Calculated properties

crystal; symmetry; method; result
MgRePd₆; I4mm, tetragonal; PET-OMat-S (machine-learned potential); "cell volume 245.2 Å³; number of formula units Z 2"
Pb₂Hf₅N₄; R3̄m, rhombohedral; r2SCAN; conventional cell volume (hexagonal axes, 33 atoms) 531.3 Å³
Cs2TlRh3F12; R-3m; r2SCAN; volume of the conventional unit cell (hexagonal axes, Z = 3) 927.2 Å³
Ca₄SnN₄; P1̄, triclinic; PBEsol; conventional cell volume (Z = 2) 294.1 Å³
MgSi₄As₁₈; Pbam, orthorhombic; r2SCAN+rVV10; volume of the conventional unit cell (46 atoms) 1188 Å³
D024 ZrPd3; P63/mmc; LDA; conventional cell volume (16 atoms) 244.0 Å³
YPtCd; I4mm, tetragonal; PET-OMat-S (machine-learned potential); "cell volume V 128.9 Å³; number of formula units Z 2; volume per atom 21.49 Å³"
NbCr₃CN₃; P3m1, trigonal; OFR2; "unit cell volume 70.71 Å³; number of atoms in the cell 8"